With DD-RSH-CAM, we obtain for a Sb dopant on a Si site (SbSi) in zinc-blende SiC (remark: further charges may be stable) a transition level below conduction band (+1/0) of 0.04 eV.
Calculations on a W monovacancy (VW) in WSeS in P-6m2 (1d site at (1/3, 2/3, 0.5)) with HSE06 hybrid DFT (remark: further charges may be stable) yield a transition level below conduction band (+1/0) of 1.03 eV, a transition level above valence band (0/-1) of 0.86 eV and a transition level below conduction band (0/-1) of 0.31 eV.
With DD-RSH-CAM, we obtain for antisite vanadium on the La sublattice in LaV2O9I in Pbcm a transition level below conduction band (+1/0) of 3.42 eV, a transition level above valence band (0/-1) of 2.49 eV and a transition level below conduction band (0/-1) of 2.81 eV.
Calculations on Zr on Y's site in M-YTaO4 in C2/c with r2SCAN with HSE06 band edges yield a transition level below conduction band (+1/0) of 0.99 eV.
Calculations on a vanadium dopant on a Te site in Te2SO7 in Pmn21 with DD-RSH-CAM yield a transition level below conduction band (+1/0) of 5.29 eV, a transition level above valence band (0/-1) of 2.03 eV and a transition level below conduction band (0/-1) of 4.27 eV.
Calculations on a N dopant on an O site (NO) in kermesite (Sb2OS2) (Wyckoff site 2i, x = 0.07, y = 0.91, z = 0.07) with r2SCAN+rVV10 with HSE06 band edges yield a transition level below conduction band (+3/+2) of 1.68 eV, a transition level above valence band (0/-1) of 0.52 eV and a transition level below conduction band (0/-1) of 1.44 eV.